- Cu2HgBrCl2I (space group P1): HSE lattice parameter along the a axis 5.895 angstrom, lattice parameter b 5.947 angstrom, c-axis length 6.867 angstrom, density 5.030 g/cm3, mean nearest-neighbor separation 2.441 angstrom, min. Cl–1NN distance 2.326 angstrom